With r²SCAN+D3(BJ)-ATM, we obtain for V2Zn2C (R-3m) a DOS within ~0.2 eV of E_F of 0.542 states/eV per atom.

With r²SCAN+rVV10, we obtain for Cs₂MgU₂Se₆ (C2/m) a transport spin polarization of 100 %.

Calculations on Y₄Ru₃Ag (P4/mmm) with r2SCAN yield an Y 4d contribution to N(E_F) in states per eV per Y atom of 0.34, a Ru 4d contribution to N(E_F) in states per eV per Ru atom of 0.35 and an Ag 4d contribution to N(E_F) in states per eV per Ag atom of 0.034.

With r2SCAN, we obtain for Ti₂SnO₅ (Cmcm) (remark: without LO-TO splitting) a highest-frequency Γ mode without LO–TO splitting of 657 cm-1.

With r2SCAN, we obtain for Y₂Au₃GaAl₄ (P4̄m2) an interband ε_2 at 0.5 eV of 69, an interband ε_2 at 0.75 eV of 30, an interband ε_2 at 1 eV of 24, an interband ε_2 at 1.25 eV of 18, an interband ε_2 at 1.5 eV of 14 and an interband ε_2 at 2 eV of 16.

With r2SCAN, we obtain for Ti₆ZnSn (P6̄m2) a formation energy per atom of -0.21 eV per atom.

With HSE06 + SOC, we obtain for holes in Ca2ZrO4 (Pbam) a S (900 K, doping 1e+18 cm⁻³) of 824 μV/K, a S (900 K, doping 1e+19 cm⁻³) of 626 μV/K, a S (900 K, doping 1e+20 cm⁻³) of 428 μV/K and a S (900 K, doping 1e+21 cm⁻³) of 233 μV/K.

With r²SCAN+U, we obtain for Cs4NpO5 (I4) a formation energy per atom of -2.25 eV per atom.